First-principles data

Th3P4 (I-43d), carriers: holes | full matrix elements in PBEsol, on HSE06's bands | full-matrix-element hole mobility 120 cm² V⁻¹ s⁻¹
HgBeTe2 (I-42d), carriers: holes | full matrix elements in PBEsol, on HSE06's bands | full-matrix-element hole mobility 160 cm² V⁻¹ s⁻¹